Formula & Space group & System & Method & Remark & Result \\
\hline
CaLa2Ni4Ga2 & C2/m & - & r2SCAN meta-GGA & - & volume 19.3 Å³ per atom \\
Co12Ti2P7 & P-6, no. 174 & - & r2SCAN meta-GGA & - & bulk modulus 232 GPa \\
In2Ag3Sr2 & Cmcm, no. 63 & - & r2SCAN meta-GGA & - & elastic modulus c44 15.5 GPa; elastic modulus c55 31.4 GPa; elastic modulus c66 10.7 GPa \\
LaGaGe2 & P-3m1 & - & r2SCAN meta-GGA & - & interband part of Im ε(ω) at a photon energy of 3 eV 21; interband part of Im ε(ω) at a photon energy of 5 eV 7.4 \\
fluorite-type UN2 & - & mobile holes (h⁺) & r²SCAN + spin-orbit coupling & The undoped crystal's own electrons and holes change the coefficient by 10 μV/K or more up to 10¹⁸ per cm³ at 600 K and up to 10²⁰ at 900 K, and the second set's often at heavier doping and lower temperature too. Those values hang on the gap, and on giving electrons and holes the same relaxation time. r2SCAN usually makes a gap too narrow. HSE06 gives these bands a gap of 1.35 eV & Seebeck coefficient (1e+18 cm⁻³ doping, 300 K) 717 μV K⁻¹; Seebeck coefficient (1e+19 cm⁻³ doping, 300 K) 519 μV K⁻¹; Seebeck coefficient (1e+20 cm⁻³ doping, 300 K) 323 μV K⁻¹; Seebeck coefficient (1e+21 cm⁻³ doping, 300 K) 144 μV K⁻¹ \\
In3K2Cl8 & C2/m, no. 12 & - & r²SCAN+rVV10 & - & Vzz(K) -1.63 ×10²¹ V/m²; electric field gradient asymmetry η at the potassium nucleus 0.18; K NQCC (absolute value) 2.38 MHz; max. NQR freq. (K) 1.20 MHz \\
Cu2Ca3O4Br2 & I4/mmm, no. 139 & free-standing 2D crystal, 1-layer slab & MACE-MPA-0 (machine-learned potential) & doubtful: it includes the strain energy of another functional's geometry & E_f -1.99 eV atom⁻¹ \\
AgCo6Y12 & Im-3, no. 204 & - & r2SCAN meta-GGA & - & mean atoms-in-molecules (AIM) charge on Y 1.22 e; mean atoms-in-molecules (AIM) charge on Co -1.84 e; mean atoms-in-molecules (AIM) charge on Ag -2.13 e \\
GaIn4S6 & Cc, no. 9 & - & HSE06 hybrid DFT & - & calculated band gap with SOC 0.00 eV \\
W & Im-3m & - & HLE17 & - & density of states within about 0.4 eV of the Fermi energy 0.590 states/eV per atom \\
CuNbO3 & C2/m & - & r2SCAN meta-GGA & without LO-TO splitting & highest Γ-point phonon frequency 883 cm-1 \\
Ca2B2O5 & P2_1/c, no. 14 & - & r2SCAN meta-GGA & - & VB1–VB2 splitting 0.00 eV \\
CdAgCsSe2 & I-4m2, no. 119 & - & DFT (PBEsol) & - & calculated E_gap 0.76 eV \\
InB5O10H2 & C2, no. 5 & 300 K & r2SCAN meta-GGA & - & 50% thermal conductivity accumulation frequency 99 cm-1; 90% thermal conductivity accumulation frequency 302 cm-1 \\
La2CaTe4 & I-42d, no. 122 & - & r²SCAN+rVV10 shifted to the HSE06 gap & - & n(E ⊥ c) at 589 nm 3.73; refractive index nc at 589 nm 3.77 \\
AlCa3P3 & Pnma, no. 62 & aluminum-site vacancy & HSE06 hybrid DFT & - & (2−/3−) level relative to the valence band maximum 0.78 eV; (2−/3−) level's depth below the conduction band minimum 0.78 eV \\
Gd2TiO5 & P21/c & - & r²SCAN shifted to the HSE06 gap & - & direct optical absorption onset E_onset at 1 μm⁻¹ 5.71 eV; calculated absorption onset energy minus bandgap 0.19 eV; direct optical absorption onset E_onset at 10 μm⁻¹ 6.04 eV; α_dir(589 nm) 0.00 per μm; ideal PCE at 0.5 μm absorber thickness (direct transitions only) 0.0 % \\
Au2Mg9Ba & I4_1/amd, no. 141 & - & r2SCAN meta-GGA & - & Fermi-level DOS including spin-orbit effects 0.47 per eV per atom \\
TbKS2 & R-3m, no. 166 & potassium-site vacancy, growth conditions giving the lowest defect formation energy & r²SCAN+rVV10 with HSE06 band edges & further charges may be stable & formation energy with the Fermi level at midgap 0.23 eV \\
Sc4CTe2Se & P2/m, no. 10 & - & r2SCAN meta-GGA & - & plasma energy ħω_p 2.42 eV; rms electron group velocity at EF 3.45 ×10⁵ m/s; interconnect figure of merit ρλ 30.6 ×10⁻¹⁶ Ω m²; minimum unscreened plasma frequency 1.72 eV; maximum Drude plasma frequency 2.81 eV; resistivity–mean free path product along the best axis 24.2 ×10⁻¹⁶ Ω m² \\
C4H7CdN3O6S & P-1, no. 2 & - & r²SCAN+rVV10 & - & hole effective mass mh* at 14° to the [10−1] axis 1.4 m_e; hole effective mass mh* at 20° to the [110] axis 6.2 m_e; hole effective mass mh* at 23° to the [1−11] axis 11 m_e \\
ZnSmCsTe3 & Cmcm, no. 63 & - & r²SCAN+rVV10 and r²SCAN & - & wavenumber of the most intense infrared band 104 cm-1; integrated intensity of the strongest infrared absorption band 251 km/mol; total intensity of the IR-active modes 856 km/mol; highest polar longitudinal optical phonon frequency 194 cm-1 \\
Al3MnTiZrHf & P3m1, no. 156 & - & SevenNet-l3i5 (machine-learned potential) & - & volume 17.5 Å³ per atom \\
AlPd3Ca2Si4 & P-4m2, no. 115 & - & r2SCAN meta-GGA & - & mean atoms-in-molecules (AIM) charge on Ca 1.40 e; mean atoms-in-molecules (AIM) charge on Pd -1.18 e; mean atoms-in-molecules (AIM) charge on Al 1.76 e; mean atoms-in-molecules (AIM) charge on Si -0.26 e \\
CeFe2Si2 & I4/mmm & - & r2SCAN meta-GGA & - & bulk modulus 116 GPa \\
ZnBa2TeO6 & Fm-3m, no. 225 & - & r2SCAN meta-GGA & - & 1D u_rms(Ba) at 0 K 0.034 Å; 1D u_rms(Zn) at 0 K 0.044 Å; 1D u_rms(Te) at 0 K 0.028 Å; 1D u_rms(O) at 0 K 0.059 Å \\
Ca3SSe2 & P-3m1, no. 164 & - & DFT (PBEsol) & - & effective mass of electrons 0.38 m_e \\
TiBi3SbO9 & P2_1, no. 4 & - & r2SCAN meta-GGA & - & occupation n_6s per Bi atom 1.8; occupied Bi 6s band center relative to the valence band maximum -7.91 eV; occupation n_6p per Bi atom 1.3; occupied Bi 6p band center relative to the valence band maximum -3.39 eV; occupation n_3d per Ti atom 2.0; occupied Ti 3d band center relative to the valence band maximum -2.98 eV \\
Mo2Sb3(100) & C2/m, no. 12 & 17.8 Å thin film & MACE-MPA-0 (machine-learned potential) & - & γ_surf 0.59 J/m² \\
In4Sn & C2/m & - & r2SCAN meta-GGA & - & Re(ε) at 633 nm -39; ε2 at 633 nm 22 \\
Sn2P2S6 & P2_1/c, no. 14 & - & r2SCAN meta-GGA & - & occupation n_5s per Sn atom 1.9; occupied Sn 5s band center relative to the valence band maximum -4.95 eV; occupation n_5p per Sn atom 1.5; occupation n_3p per P atom 2.9; occupation n_3p per S atom 4.5; occupied S 3p band center relative to the valence band maximum -2.61 eV \\
AuNiTa & C2/m, no. 12 & - & r2SCAN meta-GGA & - & G-modulus 60.5 GPa; elastic modulus 166 GPa; ν 0.37; D_calc 16.1 g cm⁻³; bulk modulus (K) 209 GPa; universal elastic anisotropy (AU) 5.0 \\